compound  symmetry  case  theory  remark  result
Zn4O3S  I-42m  -  r²SCAN  -  total magnetic moment per atom 0.00 μ_B/atom
barium hydroxychloride  Pnma  -  r²SCAN  without LO-TO splitting  highest optical phonon frequency at Γ 3707 cm⁻¹
Ti6CuGa  P-4m2  -  r²SCAN  -  volume per atom 15.8 Å³/atom
zirconium molybdate  P-3m1  p-type conduction  r2SCAN + spin-orbit coupling  -  peak thermoelectric power factor per relaxation time at 300 K 24 ×10¹⁰ W/(m K² s); peak thermoelectric power factor per relaxation time at 600 K 31 ×10¹⁰ W/(m K² s); peak thermoelectric power factor per relaxation time at 900 K 32 ×10¹⁰ W/(m K² s)
Ti3SiN4  Pm-3m  -  r²SCAN  -  rigidity modulus 126 GPa; Young's modulus of elasticity 323 GPa; Poisson's ratio ν 0.28; theoretical density 5.00 g/cc; K 248 GPa; A^U 0.45
Ni4GeB  P21/m  (110) surface, no spin  r²SCAN  -  work function φ 4.86 eV
Y5In2Sn  I4/mcm  -  r²SCAN  -  theoretical density 5.70 g/cc
SrPd(SO4)2  R-3  -  r²SCAN  -  maximum sphere-projected spin moment 1.41 μB
Mg2Zn2In3  Cmmm  -  r²SCAN  -  rigidity modulus 12.7 GPa; Young's modulus of elasticity 34.9 GPa; Poisson's ratio ν 0.38; theoretical density 5.85 g/cc; K 42.6 GPa; A^U 2.5
HgGaSSe  R3m  -  v2-sregTM  -  density of states N(E) averaged over approximately EF ± 0.2 eV 0.578 states/eV per atom
Th2N2S  P-3m1  p-type conduction  HSE06 + spin-orbit coupling  -  Seebeck coefficient at 300 K and a carrier concentration of 1e+18 cm⁻³ 629 uV/K; Seebeck coefficient at 300 K and a carrier concentration of 1e+19 cm⁻³ 431 uV/K; Seebeck coefficient at 300 K and a carrier concentration of 1e+20 cm⁻³ 235 uV/K; Seebeck coefficient at 300 K and a carrier concentration of 1e+21 cm⁻³ 60 uV/K
Nb2V2C3  C2/m  -  r²SCAN  -  average vibrational frequency of the niobium atoms 207 cm⁻¹; average vibrational frequency of the vanadium atoms 291 cm⁻¹; average vibrational frequency of the carbon atoms 618 cm⁻¹